We ran r2SCAN+rVV10 on BiF4 [I4/mmm, no. 139] and found that its minimum plasma energy over polarizations is 0.43 eV, its flat-surface absorptance averaged over the solar spectrum is 58 %, its plasmonic FOM (−Re ε/Im ε) at 633 nm is 0.00 and its reflectivity at 633 nm is 46 %.
We ran r2SCAN+rVV10 on Sr3Ag4I [R-3m, no. 166] and found that its minimum plasma energy over polarizations is 1.19 eV, its flat-surface absorptance averaged over the solar spectrum is 43 %, its plasmonic FOM (−Re ε/Im ε) at 1550 nm is 0.69, its reflectivity at 1550 nm is 68 % and its polarization-dependent reflectance difference (1550 nm) is 38 points.
When SrCuSi [P6_3/mmc, no. 194] is calculated with r²SCAN, the minimum plasma energy over polarizations is 1.00 eV, the flat-surface absorptance averaged over the solar spectrum is 39 %, the plasmonic FOM (−Re ε/Im ε) at 555 nm is 0.42, the reflectivity at 555 nm is 67 % and the polarization-dependent reflectance difference (555 nm) is 39 points.
We ran r²SCAN on MgCuSn [F-43m] and found that its minimum plasma energy over polarizations is 7.10 eV, its flat-surface absorptance averaged over the solar spectrum is 32 %, its plasmonic FOM (−Re ε/Im ε) at 250 nm is 1.09, its reflectivity at 250 nm is 63 %, its T_vis (daylight, 10 nm thick film) is 69 % and its polarization-dependent reflectance difference (250 nm) is 0 points.